Calculations on C1 Ru2 Si2 Y2 (C2/m, #12) with DFT-r2SCAN yield a principal component of the electric field gradient at the yttrium site of -1.81 ×10²¹ V/m², an EFG asymmetry parameter η at the Y site of 0.94, a principal component of the electric field gradient at the ruthenium site of -2.90 ×10²¹ V/m², an EFG asymmetry parameter η at the Ru site of 0.78, an absolute value of eQV_zz/h at the ruthenium nucleus of 32.3 MHz and a highest zero-field quadrupole resonance frequency of the Ru nuclei of 8.84 MHz.